First-principles data

GaRhNi4 (P-1) | r2SCAN | formation energy per atom -0.2 eV/atom
Cr5CuS8 (F-43m) | r2SCAN | formation energy per atom -1.0 eV/atom
Rh4FeCu3O9 (R3m) | r2SCAN+U | formation energy per atom -1.0 eV/atom
FeMg3Sc4 (P4/mmm) | r2SCAN | formation energy per atom 0.0 eV/atom
In3Au2Ni (P3m1) | SevenNet-l3i5 (machine-learned potential) | formation energy per atom 0.0 eV/atom
Sc2YLa (Cmmm) | r2SCAN | formation energy per atom 0.1 eV/atom
Li2Au (Immm) | RPA@r2SCAN (remark: doubtful: it includes the strain energy of another functional's geometry) | formation energy per atom -0.4 eV/atom
CuCaSr (C2/m) | r2SCAN | formation energy per atom 0.0 eV/atom
L12 Rh3Zr | HSE06 | formation energy per atom -0.9 eV/atom
CuRuHf2 (Fm-3m) | r2SCAN+rVV10 | formation energy per atom -0.4 eV/atom
Au3Ni8Zr (R3m) | r2SCAN | formation energy per atom -0.1 eV/atom
RhAg2Ru3Mo2 (Amm2) | optPBE-vdW | formation energy per atom 0.3 eV/atom
LaZr3 (P-6m2) | r2SCAN | formation energy per atom 0.1 eV/atom
NbCuO4 (I4_1md) | r2SCAN | formation energy per atom -1.8 eV/atom
NiFeTiSi2 (I-4m2) | r2SCAN | formation energy per atom -0.5 eV/atom
Ag3BrCl4 (Cc) | r2SCAN+rVV10 | formation energy per atom -0.5 eV/atom
CuSr2F8 (C2/m) | GAM (remark: doubtful: it includes the strain energy of another functional's geometry) | formation energy per atom -2.6 eV/atom
Al3Cu2NiTiHf2 (Amm2) | r2SCAN | formation energy per atom -0.5 eV/atom
Pb3Sn2Si3 (Amm2) | SevenNet-l3i5 (machine-learned potential) | formation energy per atom 0.3 eV/atom
In4Pd (P4/mmm) | r2SCAN | formation energy per atom -0.3 eV/atom
Ag4Cu6F19 (I23) | r2SCAN | formation energy per atom -1.6 eV/atom
Ba3As2S7 (C2/c) | r2SCAN+rVV10 | formation energy per atom -1.4 eV/atom
BaNiIrZn (R3m) | r2SCAN | formation energy per atom -0.2 eV/atom
Fe5SiB2 (I4/mcm) | r2SCAN | formation energy per atom -0.3 eV/atom
Ta2SrBa3O9 (P-3m1) | r2SCAN | formation energy per atom -3.3 eV/atom
Sn2TlNaF6 (R3) | r2SCAN+rVV10 | formation energy per atom -2.4 eV/atom
La2OS2 (Ibam) | PBEsol | formation energy per atom -2.7 eV/atom
IrBaO2 (Cmcm) | r2SCAN | formation energy per atom -1.8 eV/atom
Cu3SeS (Ama2) | r2SCAN | formation energy per atom -0.1 eV/atom
Ga2Zn2Al2Sr (R-3m) | PBEsol | formation energy per atom -0.2 eV/atom
Rb3KTc2O8 (P-3m1) | r2SCAN | formation energy per atom -1.8 eV/atom
Al4Ni2ScLa (Amm2) | r2SCAN | formation energy per atom -0.6 eV/atom